First-principles data

| formula | symmetry | functional | result |
|---|---|---|---|
| La2PtCuAl4 | Amm2, #38 | DFT (r2SCAN) | unit-cell volume (16 atoms) 335.6 Å³ |
| VW3 | Cmmm | AM05 | unit-cell volume (8 atoms) 120.7 Å³ |
| GaAlAsN | R3m, #160 | DFT-PBEsol | unit-cell volume (hexagonal axes, Z = 6) 390.0 Å³ |
| α-PbO2-type GeO2 | Pbcn, #60 | DFT-PBE | unit-cell volume (Z = 4) 114.6 Å³ |
| Pu6In2C | Fm-3m, #225 | DFT (r2SCAN) | unit-cell volume 904.7 Å³; number of formula units Z 4 |
| KAuSe2 | Pmmm | DFT (r2SCAN) | unit-cell volume (4 atoms) 120.2 Å³ |
| CuAu-ordered InGaSb2 | - | rev-vdW-DF2 | unit-cell volume 133.4 Å³; number of formula units Z 1 |
| LuVS4 | I41/amd, #141 | DFT-PBEsol | unit-cell volume 537.2 Å³; number of atoms in the cell 24 |
| Ba7Pd5 | C2/m, #12 | DFT (r2SCAN) | unit-cell volume 884.2 Å³; number of formula units Z 2 |
| Y3SnC | Pm-3m | HISS | unit-cell volume (Z = 1) 115.9 Å³ |
| CaCoS2O8 | C2/m, #12 | hybrid DFT (HSE06) | unit-cell volume 302.3 Å³; number of atoms in the cell 24 |
| A15 Ti3Ir | - | DFT-PBEsol | unit-cell volume (Z = 2) 121.6 Å³ |
| MgCd2As2 | P-3m1, #164 | MACE-MPA-0 (machine-learned potential) | unit-cell volume 115.5 Å³; number of formula units Z 1 |
| Rh4Ni3Ge | I4/mmm, #139 | DFT-PBEsol | unit-cell volume 198.7 Å³; number of atoms in the cell 16 |
| Na3CaFe2(PO4)3 | C2/c | r²SCAN+U | unit-cell volume (Z = 4) 1011 Å³ |
| In3AlAs2Sb2 | Pmm2, #25 | DFT (r2SCAN) | unit-cell volume 241.5 Å³; number of formula units Z 1 |